First-principles data

Formula, Space group, Functional, Result
cristobalite-like germanium diselenide, I-42d, r2SCAN+rVV10, unit-cell volume 323.6 Å³; number of formula units Z 4; volume per atom 26.97 Å³
LiSc2Ni, P4/mmm, BEEF-vdW, unit-cell volume (4 atoms) 75.00 Å³
NbVSi4, P2, r2SCAN meta-GGA, unit-cell volume (Z = 3) 244.8 Å³
La27Pt17Pb, P1, r2SCAN meta-GGA, unit-cell volume 1278 Å³; number of atoms in the cell 45; volume per atom 28.39 Å³
diantimony tetroxide (SbO2), Fm-3m, MACE-MPA-0 (machine-learned potential), unit-cell volume (12 atoms) 149.3 Å³
BiIrS, Pca2_1, r2SCAN meta-GGA, unit-cell volume (Z = 4) 237.5 Å³
Hf3Zr3Ti2O16, C2, SevenNet-l3i5 (machine-learned potential), unit-cell volume 542.4 Å³; number of formula units Z 2
HfCrCN, P3m1, r2SCAN meta-GGA, unit-cell volume 40.71 Å³; number of formula units Z 1; volume per atom 10.18 Å³
Rb5GdO4, Pmmn, r2SCAN meta-GGA, unit-cell volume 507.6 Å³; number of formula units Z 2
NaLa2Zr3, P-3m1, r2SCAN meta-GGA, unit-cell volume (Z = 1) 172.0 Å³
tin monoselenide (SnSe), P6_3mc, HSE06+D3, unit-cell volume 109.1 Å³; number of atoms in the cell 4
SnZn3O4, P3m1, DFT (PBEsol), unit-cell volume 105.6 Å³; number of formula units Z 1
PtCu, P6_3/mmc, HSE12, unit-cell volume 54.92 Å³; number of formula units Z 2
EuGeS3, P-1, PBE+U, unit-cell volume (Z = 6) 795.9 Å³
gray antimony (Sb), -, r2SCAN+rVV10, "unit-cell volume (hexagonal axes, 6 atoms) 184.0 Å³"
CuGeBi, F-43m, HSE06 hybrid DFT, unit-cell volume 262.4 Å³; number of formula units Z 4
K2SrZn2Se3S, Cm, DFT (PBEsol), unit-cell volume (Z = 2) 488.6 Å³
MgSc2SnN4, Pmm2, PET-MAD-S 1.6 (machine-learned potential), unit-cell volume 106.8 Å³; number of formula units Z 1
CsCl-type nickel monoaluminide, -, CHGNet 0.3.0 (machine-learned potential), unit-cell volume (2 atoms) 24.05 Å³
PtPd, R-3m, EAM (force field), "unit-cell volume (hexagonal axes, Z = 6) 177.4 Å³"
Ni5Si, P-62m, DFT (PBEsol), unit-cell volume 62.08 Å³; number of formula units Z 1
Al2PCl, P-6m2, rev-vdW-DF2, unit-cell volume 239.2 Å³; number of atoms in the cell 8
TlAlSe3, Cc, r2SCAN+rVV10, unit-cell volume (20 atoms) 551.6 Å³; volume per atom 27.58 Å³
TiMoRu3Ni3, P4mm, DFT (PBEsol), unit-cell volume (8 atoms) 101.3 Å³